r2SCAN+rVV10 predicts that Bi2Cu2LaO4Te2 in I4/mmm has an elastic shear modulus of 34.1 GPa, an E of 87.3 GPa, a Poisson ratio of 0.28, a calculated density of 7.99 g/cm3, a bulk modulus of 62.4 GPa and an elastic anisotropy index Aᵁ of 0.47. Boltzmann equation in the hybrid HSE06, with Sc's mass set to 300 predicts that ordered Sc0.5Ga0.5N in Pmc21 (temperature: 300, mass of: Sc, mass: 300.0) has a κC/(κP + κC) at room temperature (phonon BTE, HSE06, mass substitution on one element) of 0.30 %, a relative contribution of four-phonon processes to the scattering of heat-carrying modes at room temperature, from the HSE06 Boltzmann transport equation with the atomic mass of one element modified of 3.7 %, a MFP above which phonons carry half of the heat at room temperature (HSE06 Boltzmann transport, mass of one element altered) of 153.8 nm, a lattice thermal conductivity along the a axis at room temperature from the Boltzmann transport equation using HSE06, with the mass of one element altered of 40.40 W m-1 K-1, a HSE06 phonon thermal conductivity in the b direction at room temperature from Boltzmann transport theory with one element's mass artificially altered of 21.33 W m-1 K-1 and a κph parallel to c at room temperature from the Peierls–Boltzmann equation at the HSE06 level, with one element assigned a different mass of 28.80 W m-1 K-1. r2SCAN gives SrCaCuGe2Si in Fmmm a ΔHf of -0.59 eV/atom. r2SCAN gives the (001) surface of Mg3MoN3 in Cmcm (Mg3MoN3-terminated, with Mg3MoN3 beneath, from the bulk band edges) an E_vac − E_VBM of 3.51 eV. r2SCAN+rVV10 predicts that BrSeTe in Cmcm has an occupied Br 4p band center relative to the Fermi level of -2.73 eV. r2SCAN predicts that Cu3Sn2S2 in R-3m (on the lattice of Pd3Sn2S2) (remark: doubtful) has an average DOS within approximately ±0.2 eV of the Fermi level of 0.462 states/eV per atom. r2SCAN+rVV10 with HSE06 band edges gives Mo vacancy in 2H-MoSe2 in P63/mmc (remark: The perfect crystal gains by a distortion that a defect or a carrier set off in another calculation, so it is probably unstable at 0 K, and these numbers are for the undistorted form) an E(+1/0) - E_VBM of 0.14 eV, an E_CBM - E(+1/0) of 1.33 eV, an E(0/-1) - E_VBM of 0.46 eV, an E_CBM - E(0/-1) of 1.01 eV, an E(-1/-2) - E_VBM of 1.06 eV and an E_CBM - E(-1/-2) of 0.42 eV. r2SCAN gives Au2BaO8Sr4 in I4/mmm (at a temperature of 300 K) an ω at 50% κph accumulation of 48 cm-1 and an ω at 90% κph accumulation of 189 cm-1. r2SCAN predicts that Bi2Ca2ClO12P3 in P1 has a mean atomic volume of 14.5 A^3/atom. r2SCAN+SOC gives AlHSe in Pnnm a band gap Eg including spin-orbit coupling (r2SCAN) of 3.57 eV. r2SCAN+rVV10 gives cubic Li2S(110) grown on cubic AlP(110) a separation work of 1.56 J/m², a shortest interfacial contact distance of 2.38 Å and an interfacial dipole shift of -1.69 eV. r2SCAN gives AlCa in Cmcm a Ca 3d contribution to N(EF) in states per eV per Ca atom of 0.55 and an Al 3p contribution to N(EF) in states per eV per Al atom of 0.51. PBEsol gives CdO5SiSn in C2/c (-1.6% axial strain in the [001] direction) a mean atomic volume of 12.1 A^3/atom. r2SCAN+rVV10 with HSE06 band edges gives Pnma PtGe(011) on Pbcn MgTe2O5(010) (remark: this method failed a lab check: a barrier's change between two metals on one substrate) a Schottky barrier to the conduction band of 1.07 eV and a Schottky barrier to the valence band of 2.20 eV. r2SCAN+SOC predicts that conduction electrons in ordered BaHf0.25Ti0.75O3 in I4mm has a Seebeck coefficient (1e+18 cm⁻³ doping, 900 K) of -706 μV K⁻¹, a Seebeck coefficient (1e+19 cm⁻³ doping, 900 K) of -508 μV K⁻¹, a Seebeck coefficient (1e+20 cm⁻³ doping, 900 K) of -315 μV K⁻¹ and a Seebeck coefficient (1e+21 cm⁻³ doping, 900 K) of -154 μV K⁻¹. LDA gives the (10-10) surface of Ba2MnSe6Ti in P-3m1 (18.0 Å thick layer) (remark: not the ground state; doubtful) a work function of 4.06 eV. r2SCAN+SOC predicts that BCoInRh2 in P4/mmm has a μ_orb of Co (spins ∥ b) of 0.027 μB and a μ_orb of Rh (spins ∥ b) of -0.003 μB. r2SCAN+rVV10 predicts that the (110) surface of chalcopyrite silver indium sulfide has an E_vac − E_VBM of 6.10 eV. r2SCAN predicts that PdRh2Sn3Y3 in P-62m has a Drude plasma energy ħΩ_p of 3.49 eV, a root-mean-square Fermi velocity of 5.09 ×10⁵ m/s, a ρ·λ of 22.4 ×10⁻¹⁶ Ω m², a minimum plasma frequency of 2.59 eV, a largest principal plasma frequency of 4.82 eV and a best-axis ρλ of 12.6 ×10⁻¹⁶ Ω m². r2SCAN gives Ca3P4 in Fdd2 (at a temperature of 300 K) a lattice thermal conductivity of 3.5 W m-1 K-1, a lattice thermal conductivity κ_pure of isotopically pure material of 3.5 W m-1 K-1, a lattice thermal conductivity at a crystallite size of 100 nm of 2.5 W m-1 K-1, a lattice thermal diffusivity of 2.1 mm²/s, a volumetric heat capacity at constant volume of 1.68 MJ/(m³ K) and an anharmonic linewidth/frequency (heat-capacity-weighted, %) of 1.6. r2SCAN gives Ag6HfY in Pmm2 an elastic shear modulus of 34.8 GPa, an E of 93.7 GPa, a Poisson ratio of 0.35, a calculated density of 10 g/cm3, a bulk modulus of 102 GPa and an elastic anisotropy index Aᵁ of 0.35. r2SCAN with HSE06 band edges predicts that a S-on-Zn antisite in ordered ZnSe0.5S0.5 in P-4m2 (defect formation energy minimized over growth conditions) has a defect formation energy at mid-gap of 2.45 eV. r2SCAN+rVV10 gives BiInNi2Zr2 in I-42d a magnetic moment per atom of 0.00 μB/atom. r2SCAN+SOC predicts that Tl2MnGeCl6 in R-3 has a MAE per unit volume of 0.0091 MJ/m³ and a MCA energy of 0.015 meV per magnetic atom.